{"formula": "ordered Na0.5Li0.5F", "sg": "R-3m", "xc": "r2SCAN", "heat of formation [eV per atom]": -3.04}
{"formula": "Ba1 Cd2 P2", "sg": "P-3m1", "xc": "PBEsol", "hole eff. mass (directional harmonic avg.) [m0]": 0.127}
{"formula": "As2 Rb2 Zr1", "sg": "I-42d", "xc": "HSE06", "theoretical minimum direct energy gap [eV]": 1.63}
{"formula": "Al3 Ni2 Pt1", "sg": "P-3m1", "xc": "r2SCAN", "bulk elastic modulus [GPa]": 184}
{"formula": "LiTi2Rh4In", "sg": "P4/mmm", "xc": "r²SCAN with the coupling to phonons", "γ (r2SCAN) [mJ/(mol K²)]": 3.64}
{"formula": "VO2", "sg": "Pbca", "xc": "r²SCAN+U", "theoretical density [g/cm3]": 4.47, "experimental value": "VO2 (monoclinic, P21/c): density 4.65 g/cm³ (X-ray density)"}
{"formula": "Mg1 Rh4 Sc1 Tl2", "sg": "P4/mmm", "xc": "phonons alone in r²SCAN, at 300 K", "electron mean free path λ at 300 K (r2SCAN) [nm]": 30.4}
{"formula": "magnesium gallium selenide", "sg": "P-3m1", "xc": "r²SCAN+rVV10 with independent particles and HSE06's gap, where absorption reaches 1 per μm", "remark": "0.96 eV above the gap", "threshold energy hν for an absorption coefficient of 1 per micron [eV]": 2.23}